{"compound": "PbBiO2Br", "space_group": "P4mm", "method": "HSE06 with spin-orbit coupling", "direct–fundamental bandgap difference ΔE_g in HSE06 with SOC [eV]": 0.39, "valley splitting energy at the top of the valence band with the HSE06 hybrid functional [meV]": 139}
{"compound": "trigonal In3Se3Cl", "space_group": "P3m1", "method": "HSE06 with spin-orbit coupling", "direct–fundamental bandgap difference ΔE_g in HSE06 with SOC [eV]": 0.26, "valley splitting energy at the top of the valence band with the HSE06 hybrid functional [meV]": 40}